Calculations on CaFeSi2O6 hedenbergite with BEEF-vdW yield a unit cell volume (40 atoms) of 466.4 Å³ and a volume per atom of 11.66 Å³.

With DFT-HSE06, we obtain for cubic double perovskite Ba2ZnWO6 a cell volume of 537.0 Å³ and a number of formula units Z of 4.

With DFT (LDA), we obtain for Ge2SbAlTe5 [P3m1] a unit cell volume (9 atoms) of 239.2 Å³.

Calculations on Au2P2Se3S [P1] with r2SCAN+D3(BJ) yield a cell volume V of 185.0 Å³ and a number of formula units Z of 1.

Calculations on Rb3GdAs2S8 [C2/c] with r2SCAN+rVV10 yield a volume of the unit cell (Z = 4) of 1598 Å³ and a volume per atom of 28.53 Å³.

With r2SCAN+rVV10, we obtain for Y3InN2 [P63/mmc] a unit cell volume of 225.4 Å³ and a number of formula units Z of 2.

Calculations on CuMn3Cl8 [C2/m] with r2SCAN+rVV10 yield a volume of the unit cell of 523.9 Å³, a number of formula units Z of 2 and a volume per atom of 21.83 Å³.

With optB86b-vdW, we obtain for monoclinic Ga2S3 a volume of the conventional unit cell (Z = 4) of 433.2 Å³.